DFT results

* Ba2Y2O5 [C2/m], K-on-Y substitution (K_{Y}): the study of a defect in HSE06 (with r²SCAN's lattice and size correction) defect's acceptor level by HSE06, above the valence-band top 0.77 eV, defect's deepest level by HSE06, from the nearer band edge 1.33 eV
* Hf4FeCo3 [I4/mmm]: r²SCAN+SOC spin magnetisation 0.29 T
* AuAgCl6 [P312], +0.75% biaxial strain in the (0001) plane: DFT-HSE06 strain normal to the (0001) plane -0.561 %
* cubic KCl(100) grown on hexagonal SrCuAs(10-12), coincidence cell 2: r²SCAN+rVV10 with HSE06 band edges valence offset (film less substrate) -5.74 eV, conduction offset (film less substrate) 0.326 eV
* bixbyite indium oxide [Ia-3], pair made of a Zn-on-In substitution and an Al-on-In substitution (Zn_{In}–Al_{In}): DFT-HSE06 binding energy (positive if they attract) (Al_In(0) + Zn_In(0) → Al_In–Zn_In(0)) 0.29 eV, binding energy (positive if they attract) (Al_In(0) + Zn_In(-1) → Al_In–Zn_In(-1)) 0.01 eV
* clinobarylite (BaBe2Si2O7): DFT-r2SCAN mean phonon frequency (Ba) 88 cm-1, mean phonon frequency (Be) 672 cm-1, mean phonon frequency (Si) 600 cm-1, mean phonon frequency (O) 525 cm-1
* LiCaZn3Al4 [P4/mmm]: DFT-PBEsol formation energy -0.2 eV/atom
* NbAt4 [C2/m]: r²SCAN+rVV10 (remark: One compound that might be among its lowest competing phases, Nb6At11 (structure by analogy, space group Pccn, with 68 atoms in its primitive cell), went uncalculated, so the energy above the hull may be too low) energy above hull 0.0 meV/atom